| formula | symmetry | theory | result |
|---|---|---|---|
| ordered In<sub>0.25</sub>Ga<sub>0.75</sub>As<sub>0.25</sub>P<sub>0.75</sub> | Cm, no. 8 | r2SCAN+rVV10 | largest principal effective mass of holes 3.21 m0; energy separation to the next band at the valence band maximum 0.18 eV; smallest splitting between the lowest and next conduction bands near the conduction band minimum 0.47 eV; minimum energy spacing between the highest and second-highest valence bands near the band edge 0.10 eV; energy of the lowest opposite-spin conduction state above the conduction band minimum 0.00 eV; splitting between the spin-up and spin-down valence band maxima 0.00 eV |
| SiH2S | C2/m | r2SCAN+D4 | mass density 1.69 g/cm³; energy relative to competing phases 23 meV/atom |